{"formula": "Pd2Co3", "sg": "I4/mmm", "xc": "PBEsol", "cell volume V [Å³]": 122.0, "number of atoms in the cell": 10}
{"formula": "DyAgCu4", "sg": "I-4m2", "xc": "r2SCAN", "cell volume V [Å³]": 178.5, "number of atoms in the cell": 12, "volume per atom [Å³]": 14.88}
{"formula": "Ca2N", "sg": "R-3m", "xc": "PBEsol", "cell volume V (hexagonal axes) [Å³]": 208.8, "number of atoms in the cell": 9, "volume per atom [Å³]": 23.20}
{"formula": "ordered Sn0.5Ge0.5Se2", "sg": "Cmmm", "xc": "MACE-MPA-0 (machine-learned potential)", "remark": "doubtful: it relaxed to a cell whose proportions differ from the given one's by over 8%", "cell volume V [Å³]": 316.0, "number of atoms in the cell": 12, "volume per atom [Å³]": 26.33}
{"formula": "SrIrCuO5", "sg": "C2/c", "xc": "PBEsol", "remark": "doubtful", "cell volume V (Z = 4) [Å³]": 402.2, "volume per atom [Å³]": 12.57}
{"formula": "ZrSnSe2Te2", "sg": "P3m1", "xc": "r²SCAN+rVV10", "cell volume V [Å³]": 173.6, "number of formula units Z": 1}
{"formula": "VW3S3Se5", "sg": "P3m1", "xc": "rev-vdW-DF2", "cell volume V [Å³]": 233.0, "number of formula units Z": 1}
{"formula": "Sn2NF", "sg": "Pmn21", "xc": "LDA", "cell volume V (Z = 2) [Å³]": 139.9}
{"formula": "Mg5Pd4Fe", "sg": "P4/mmm", "xc": "MACE-MPA-0 (machine-learned potential)", "remark": "doubtful: it relaxed to a cell whose proportions differ from the given one's by over 8%", "cell volume V (Z = 1) [Å³]": 158.8}
{"formula": "ScB3O6", "sg": "Ibam", "xc": "HSE06", "cell volume V [Å³]": 355.6, "number of formula units Z": 4, "volume per atom [Å³]": 8.890}
{"formula": "NbSnS2Se2", "sg": "Pm", "xc": "PBE+D3(BJ)", "cell volume V [Å³]": 138.1, "number of atoms in the cell": 6}
{"formula": "MgI2", "sg": "Fd-3m", "xc": "r²SCAN+rVV10", "cell volume V [Å³]": 1642, "number of atoms in the cell": 48}
{"formula": "AgNaIn2Te4", "sg": "Pmm2", "xc": "BEEF-vdW", "cell volume V [Å³]": 304.1, "number of atoms in the cell": 8}
{"formula": "PdCo3GeSi3", "sg": "R3", "xc": "MS-B86bl", "cell volume V (hexagonal axes) [Å³]": 281.8, "number of formula units Z": 3, "volume per atom [Å³]": 11.74}
{"formula": "W2GeSi3", "sg": "Amm2", "xc": "PBE", "cell volume V [Å³]": 169.2, "number of formula units Z": 2}
{"formula": "Al2Co3RhNi2", "sg": "Fmmm", "xc": "PBEsol", "cell volume V (Z = 4) [Å³]": 368.0}